Calculated properties

In the lab, bulk SrPd2Sb2 (CaBe2Ge2 type, P4/nmm) shows a band gap of 0 eV (a metal, no gap). Calculations on the (100) surface of SrPd2Sb2 in P4/nmm (6.9 Å film) with DFT-r2SCAN yield a calculated E_g of 0.0 eV.

Measurements on CuGaS0.5Se1.5 (alloy, I-42d) find an optical gap of 1.67 eV (absorption). With DFT-HSE06, we obtain for Cu2Ga2Se3S in C2 a calculated E_g of 1.5 eV.

With DFT (LDA), we obtain for XeF2 in I4/mmm a calculated E_g of 2.3 eV.

Calculations on BaSr2O3 in P-3m1 with GW (G₀W₀@r²SCAN) yield a calculated E_g of 4.8 eV.